First-principles data

We ran DFT-PBEsol on rock-salt ScP (Fm-3m) and found that its cell volume V is 144.8 Å³, its number of atoms in the cell is 8 and its volume per atom is 18.09 Å³.